Crystal	Space group	Functional	Result
monoclinic AgO2Pd	P2/m, #10	r2SCAN	calculated electronic band gap 0.25 eV
orthorhombic vanadium monotelluride	Cmcm, #63	PBEsol+U	maximum local spin moment 2.468 Bohr magnetons